Computed values

Formula & Space group & Method & Result \\
\hline
VMn & No. 221 & DFT-PBEsol & volume of the unit cell 22.83 Å³; number of formula units Z 1; volume per atom 11.41 Å³ \\
Sr2ZrSn(BO3)4 & R-3 & DFT-HSE06 & volume of the unit cell (hexagonal axes, 60 atoms) 726.0 Å³; volume per atom 12.10 Å³ \\